Calculated properties

Crystal & Symmetry & System & Method & Remark & Result & measured \\
\hline
alpha-PbO2-type MgF$_{2}$ & - & - & r2SCAN & - & ratio of bulk modulus to shear modulus 1.91; longitudinal speed of sound 7.32 km/s; transverse acoustic velocity 4.06 km/s; average sound velocity 4.52 km/s; Θ$_{D}$ 611 K; κ$_{min}$ 1.8 W/mK & MgF2 (rutile, P42/mnm): longitudinal speed of sound = 7.4 km/s (polycrystal), transverse speed of sound = 4.14 km/s (polycrystal); MgF2 (tetragonal, P42/mnm): Debye temperature = 535 K (single crystal) \\
Cu$_{4}$Pd$_{15}$Rh & P4/mmm & - & r2SCAN & - & maximum ρλ over the transport axes 11.0 ×10⁻¹⁶ Ω m²; spin polarization P of the electric current 29 % & - \\
wurtzite ZnO & P63mc & Mg on Zn's site next to interstitial H & HSE06 & - & E$_{b}$ for Mg$_{\mathrm{Zn}}$ (q = 0) + H$_{\mathrm{i}}$ (q = +1) → (Mg$_{\mathrm{Zn}}$-H$_{\mathrm{i}}$) (q = +1) (positive = bound) 0.00 eV & - \\
15R-ZnS & - & hole self-trapping & r2SCAN & no self-trapped carrier was found & trapping energy E$_{trap}$ 0.00 eV & - \\
LaSn$_{3}$(111)/Te(10$\bar{1}$0) & - & - & r²SCAN+rVV10 & - & shortest interatomic distance across the interface 2.90 Å; dipole potential step across the interface -0.83 eV & - \\
Bi$_{4}$RuI$_{2}$ & I4/m & at 600 K & r²SCAN+rVV10 & - & phonon frequency at 50% of cumulative κ$_{lat}$ (grain size 100 nm) 22 1/cm; phonon frequency at 90% of cumulative κ$_{lat}$ (grain size 100 nm) 189 1/cm & - \\
Ba2SnBi2 & Cmc21 & - & r²SCAN+rVV10 shifted to the HSE06 gap & - & theoretical absorption threshold measured from the band-gap energy 0.36 eV; absorption threshold for vertical transitions at α = 10 μm⁻¹ 1.42 eV; absorption coefficient at 589 nm from direct transitions 44 per μm; ideal solar cell efficiency for a 0.5 μm thick absorber with direct absorption only 2.4 % & - \\
Al$_{2}$In$_{2}$P$_{3}$N & Pmm2 & - & rev-vdW-DF2 & doubtful: it includes the strain energy of another functional's geometry & E$_{form}$ -0.36 eV/atom & - \\